When PaNBr (R3̄m) is calculated with DFT-HSE06, the calculated minimum direct band gap is 0.86 eV and the calculated band-gap energy (incl. SOC) is 0.74 eV.